First-principles data

1. Y3Rh5Ga2 in P4/mbm, #127: DFT-r2SCAN number of 4p electrons per gallium atom in filled states 2.1, centroid of the occupied Ga 4p PDOS (EF = 0) -3.43 eV
2. CsKCuAs in P21/m, #11: r2SCAN+rVV10 number of 4s electrons per arsenic atom in filled states 1.7, arsenic 4s band centre (filled states only, valence band top at zero) -10.00 eV, number of 4p electrons per arsenic atom in filled states 4.6, arsenic 4p band centre (filled states only, valence band top at zero) -1.75 eV
3. MgFe2SnO6 in R3, #146: r2SCAN+U number of 2p electrons per oxygen atom in filled states 5.2, oxygen 2p band centre (filled states only, valence band top at zero) -2.58 eV
4. LaN (lanthanum nitride) in Pmmn, #59: DFT-r2SCAN number of 5d electrons per lanthanum atom in filled states 1.5, lanthanum 5d band centre (filled states only, valence band top at zero) -1.65 eV, number of 4f electrons per lanthanum atom in filled states 0.2, lanthanum 4f band centre (filled states only, valence band top at zero) -1.21 eV, number of 2p electrons per nitrogen atom in filled states 4.0, nitrogen 2p band centre (filled states only, valence band top at zero) -1.32 eV
5. TiTaNbMo in Imm2, #44: DFT-r2SCAN number of 3d electrons per titanium atom in filled states 2.8, centroid of the occupied Ti 3d PDOS (EF = 0) -1.37 eV, number of 5d electrons per tantalum atom in filled states 3.9, centroid of the occupied Ta 5d PDOS (EF = 0) -1.85 eV, number of 4d electrons per niobium atom in filled states 4.3, centroid of the occupied Nb 4d PDOS (EF = 0) -1.83 eV
6. Mg7Cu2Ga2 in C2/m, #12: DFT-r2SCAN number of 3d electrons per copper atom in filled states 9.8, centroid of the occupied Cu 3d PDOS (EF = 0) -3.27 eV, number of 4s electrons per gallium atom in filled states 1.6, centroid of the occupied Ga 4s PDOS (EF = 0) -6.55 eV, number of 4p electrons per gallium atom in filled states 3.6, centroid of the occupied Ga 4p PDOS (EF = 0) -2.88 eV
7. Sr2Au6ZnSn in C2/m, #12: DFT-r2SCAN number of 5p electrons per tin atom in filled states 3.3, centroid of the occupied Sn 5p PDOS (EF = 0) -3.12 eV
8. LaScNi2 in R-3m, #166: DFT-r2SCAN number of 3d electrons per nickel atom in filled states 8.9, centroid of the occupied Ni 3d PDOS (EF = 0) -1.72 eV
9. Sr8AgSn2 in C2/m: DFT-r2SCAN number of 4d electrons per silver atom in filled states 9.9, centroid of the occupied Ag 4d PDOS (EF = 0) -4.69 eV, number of 5s electrons per tin atom in filled states 1.8, centroid of the occupied Sn 5s PDOS (EF = 0) -7.09 eV, number of 5p electrons per tin atom in filled states 4.4, centroid of the occupied Sn 5p PDOS (EF = 0) -1.65 eV
10. GaGeV8S16 in P-4m2, #115: DFT-r2SCAN number of 4s electrons per gallium atom in filled states 1.0, gallium 4s band centre (filled states only, valence band top at zero) -8.61 eV, number of 4p electrons per gallium atom in filled states 1.7, number of 4s electrons per germanium atom in filled states 1.3, germanium 4s band centre (filled states only, valence band top at zero) -11.07 eV, number of 4p electrons per germanium atom in filled states 2.1
11. TlGaSe2 (thallium gallium diselenide) in I4/mcm, #140: r2SCAN+rVV10 number of 6s electrons per thallium atom in filled states 1.8, thallium 6s band centre (filled states only, valence band top at zero) -4.61 eV, number of 6p electrons per thallium atom in filled states 1.0, number of 4s electrons per gallium atom in filled states 1.0, gallium 4s band centre (filled states only, valence band top at zero) -6.99 eV, number of 4p electrons per gallium atom in filled states 1.7
12. MgRuSb in Pnma, #62: DFT-r2SCAN number of 4d electrons per ruthenium atom in filled states 7.8, centroid of the occupied Ru 4d PDOS (EF = 0) -2.16 eV, number of 5s electrons per antimony atom in filled states 1.6, centroid of the occupied Sb 5s PDOS (EF = 0) -10.34 eV, number of 5p electrons per antimony atom in filled states 3.7, centroid of the occupied Sb 5p PDOS (EF = 0) -4.01 eV
13. CsAcCoO4 in P21/m, #11: r2SCAN+U number of 5p electrons per cesium atom in filled states 5.9, cesium 5p band centre (filled states only, valence band top at zero) -7.11 eV, number of 3d electrons per cobalt atom in filled states 6.7, cobalt 3d band centre (filled states only, valence band top at zero) -4.83 eV, number of 6d electrons per actinium atom in filled states 1.1, actinium 6d band centre (filled states only, valence band top at zero) -2.43 eV
14. Ni2Al in C2/m, #12: DFT-r2SCAN number of 3d electrons per nickel atom in filled states 8.9, centroid of the occupied Ni 3d PDOS (EF = 0) -2.06 eV, number of 3p electrons per aluminum atom in filled states 2.4, centroid of the occupied Al 3p PDOS (EF = 0) -4.33 eV
15. YPSe in Pnma: DFT-r2SCAN number of 4d electrons per yttrium atom in filled states 1.9, number of 3p electrons per phosphorus atom in filled states 3.5, number of 4p electrons per selenium atom in filled states 4.6, selenium 4p band centre (filled states only, valence band top at zero) -2.49 eV
16. Ba4ONF2 in P2/m, #10: DFT-r2SCAN number of 2p electrons per fluorine atom in filled states 5.7, centroid of the occupied F 2p PDOS (EF = 0) -7.59 eV
17. LaPd4In2Ga in R-3m, #166: DFT-r2SCAN number of 5d electrons per lanthanum atom in filled states 1.9, centroid of the occupied La 5d PDOS (EF = 0) -2.02 eV, number of 4f electrons per lanthanum atom in filled states 0.1, centroid of the occupied La 4f PDOS (EF = 0) -1.82 eV, number of 4d electrons per palladium atom in filled states 9.3, centroid of the occupied Pd 4d PDOS (EF = 0) -3.27 eV
18. BaBiF7 in Pa-3, #205: DFT-r2SCAN number of 2p electrons per fluorine atom in filled states 5.6, fluorine 2p band centre (filled states only, valence band top at zero) -1.38 eV
19. SrSn2P2 in R-3m, #166: r2SCAN+rVV10 number of 5s electrons per tin atom in filled states 1.6, centroid of the occupied Sn 5s PDOS (EF = 0) -7.37 eV, number of 5p electrons per tin atom in filled states 2.2, number of 3p electrons per phosphorus atom in filled states 4.1, centroid of the occupied P 3p PDOS (EF = 0) -3.63 eV
20. Ir2PdGa3 in P4/mmm, #123: DFT-r2SCAN number of 5d electrons per iridium atom in filled states 8.1, centroid of the occupied Ir 5d PDOS (EF = 0) -3.31 eV, number of 4d electrons per palladium atom in filled states 9.3, centroid of the occupied Pd 4d PDOS (EF = 0) -3.79 eV, number of 4s electrons per gallium atom in filled states 1.0, centroid of the occupied Ga 4s PDOS (EF = 0) -8.24 eV
21. Tl2Ca3Cl8 in C2/m, #12: r2SCAN+rVV10 number of 6s electrons per thallium atom in filled states 2.0, thallium 6s band centre (filled states only, valence band top at zero) -2.61 eV, number of 6p electrons per thallium atom in filled states 0.7, number of 3p electrons per chlorine atom in filled states 5.7, chlorine 3p band centre (filled states only, valence band top at zero) -1.66 eV
22. Y2Ti3O9 in Pnma: DFT-r2SCAN number of 4d electrons per yttrium atom in filled states 1.1, yttrium 4d band centre (filled states only, valence band top at zero) -2.76 eV, number of 3d electrons per titanium atom in filled states 1.9, titanium 3d band centre (filled states only, valence band top at zero) -3.16 eV, number of 2p electrons per oxygen atom in filled states 4.9, oxygen 2p band centre (filled states only, valence band top at zero) -2.16 eV
23. Fe6CoRh in Cmmm, #65: DFT-r2SCAN number of 3d electrons per iron atom in filled states 6.7, centroid of the occupied Fe 3d PDOS (EF = 0) -2.67 eV, number of 3d electrons per cobalt atom in filled states 7.8, centroid of the occupied Co 3d PDOS (EF = 0) -2.60 eV, number of 4d electrons per rhodium atom in filled states 8.4, centroid of the occupied Rh 4d PDOS (EF = 0) -3.27 eV
24. KBa2AcF8 in I-4m2, #119: DFT-r2SCAN number of 3p electrons per potassium atom in filled states 6.0, potassium 3p band centre (filled states only, valence band top at zero) -8.91 eV, number of 5p electrons per barium atom in filled states 5.9, barium 5p band centre (filled states only, valence band top at zero) -8.03 eV, number of 6d electrons per actinium atom in filled states 0.9, actinium 6d band centre (filled states only, valence band top at zero) -1.31 eV
25. BaSO4 in P21/c: DFT-r2SCAN number of 5p electrons per barium atom in filled states 6.0, barium 5p band centre (filled states only, valence band top at zero) -10.02 eV, number of 3p electrons per sulfur atom in filled states 1.2, sulfur 3p band centre (filled states only, valence band top at zero) -5.75 eV, number of 2p electrons per oxygen atom in filled states 5.0, oxygen 2p band centre (filled states only, valence band top at zero) -2.52 eV
26. LuCuSn in P63/mmc, #194: DFT-r2SCAN number of 5d electrons per lutetium atom in filled states 2.2, centroid of the occupied Lu 5d PDOS (EF = 0) -2.75 eV, number of 4f electrons per lutetium atom in filled states 14, centroid of the occupied Lu 4f PDOS (EF = 0) -5.42 eV, number of 3d electrons per copper atom in filled states 9.7, centroid of the occupied Cu 3d PDOS (EF = 0) -3.33 eV
27. ThCuAsO in P4/nmm, #129: DFT-r2SCAN number of 4s electrons per arsenic atom in filled states 1.5, centroid of the occupied As 4s PDOS (EF = 0) -11.76 eV, number of 4p electrons per arsenic atom in filled states 4.0, centroid of the occupied As 4p PDOS (EF = 0) -3.62 eV, number of 2p electrons per oxygen atom in filled states 4.6, centroid of the occupied O 2p PDOS (EF = 0) -5.78 eV
28. Zr8FeIr3 in C222, #21: DFT-r2SCAN number of 4d electrons per zirconium atom in filled states 3.0, centroid of the occupied Zr 4d PDOS (EF = 0) -1.93 eV, number of 3d electrons per iron atom in filled states 6.8, centroid of the occupied Fe 3d PDOS (EF = 0) -1.89 eV, number of 5d electrons per iridium atom in filled states 7.9, centroid of the occupied Ir 5d PDOS (EF = 0) -3.48 eV
29. AgSbSiO5 in Pnna, #52: DFT-r2SCAN number of 4d electrons per silver atom in filled states 9.9, silver 4d band centre (filled states only, valence band top at zero) -1.06 eV, number of 5s electrons per antimony atom in filled states 0.7, antimony 5s band centre (filled states only, valence band top at zero) -9.07 eV, number of 5p electrons per antimony atom in filled states 1.1, antimony 5p band centre (filled states only, valence band top at zero) -5.63 eV
30. InGeTe3 in P-31m: r2SCAN+rVV10 number of 5s electrons per tellurium atom in filled states 1.8, tellurium 5s band centre (filled states only, valence band top at zero) -10.61 eV, number of 5p electrons per tellurium atom in filled states 4.2, tellurium 5p band centre (filled states only, valence band top at zero) -2.15 eV
31. CsMgPuSe3 in Cmcm, #63: r2SCAN+rVV10 number of 5p electrons per cesium atom in filled states 6.0, cesium 5p band centre (filled states only, valence band top at zero) -8.55 eV, number of 6d electrons per plutonium atom in filled states 2.1, number of 5f electrons per plutonium atom in filled states 5.3, plutonium 5f band centre (filled states only, valence band top at zero) -0.53 eV, number of 4p electrons per selenium atom in filled states 4.9
32. Hf7Co2Bi2 in Imm2, #44: DFT-r2SCAN number of 5d electrons per hafnium atom in filled states 3.0, centroid of the occupied Hf 5d PDOS (EF = 0) -1.98 eV, number of 3d electrons per cobalt atom in filled states 7.9, centroid of the occupied Co 3d PDOS (EF = 0) -2.20 eV, number of 6s electrons per bismuth atom in filled states 1.6, centroid of the occupied Bi 6s PDOS (EF = 0) -11.78 eV